First-principles data

Calculations on the V-W-Rh compound VWRh4 (#10) with r²SCAN+SOC (remark: doubtful: it includes the strain energy of another functional's geometry) yield an energy of mixing ΔE_mix (reference states: WRh2 and VRh2, both in space group I4/mmm) of -0.205 meV per atom.